DFT results

rhombohedral MgCaO₂ (R3̄m, rhombohedral), ε_biax = -2.4% in the (0001) plane, all other strains zero; DFT (LDA); strain energy E_s 14.32 meV atom⁻¹; mean in-plane stress σ_∥ (positive = tensile) -9.028 GPa
tetragonal ordered Sr₄Sb₀.₅As₂.₅ (I4̄, tetragonal); r2SCAN+rVV10; mean Bader basin volume V_Bader of Sr 20.6 Å³; mean Bader basin volume V_Bader of Sb 49.2 Å³; mean Bader basin volume V_Bader of As 43.1 Å³
GdCu2ScO4 (P-3m1); DFT-r2SCAN; formation energy relative to the convex hull 85 meV atom⁻¹; atomization energy per atom 5.88 eV atom⁻¹; density ρ 5.67 g/cc
Ce3Ag4Sn4 (Immm); DFT-r2SCAN; magnetic moment per atom 0.00 μB/atom